DFT results

alpha-NaFeO2-type lithium nickel oxide was studied in DFT-PBE, where its volume of the unit cell (hexagonal axes, 12 atoms) equals 103.1 Å³. Within DFT-PBEsol, Ti5Nb (space group Amm2, No. 38) is found to have a cell volume V (Z = 2) of 201.2 Å³. Within DFT-PBEsol, BaPt4O8 (space group R-3m, No. 166) is found to have a unit cell volume (hexagonal axes) of 629.4 Å³, a number of atoms in the cell of 39 and a volume per atom of 16.14 Å³. Within r2SCAN+D3(BJ), Bi3SbTe6 (space group Cm, No. 8) is found to have a volume of the unit cell (Z = 2) of 689.3 Å³ and a volume per atom of 34.47 Å³. Within MACE-MPA-0 (machine-learned potential), Hf2Pd3Ag (space group P4mm, No. 99) is found to have a volume of the unit cell of 106.0 Å³, a number of atoms in the cell of 6 and a volume per atom of 17.67 Å³. LaFe3N4 (space group I-42m, No. 121) was studied in DFT-r2SCAN, where its conventional cell volume equals 198.7 Å³ and its number of formula units Z equals 2. CuGeC (space group P3, No. 143) was studied in DFT-r2SCAN, where its unit cell volume equals 1100 Å³ and its number of atoms in the cell equals 72. Within DFT-r2SCAN, CdZnS2 (space group P-4m2) is found to have a conventional cell volume (4 atoms) of 89.24 Å³.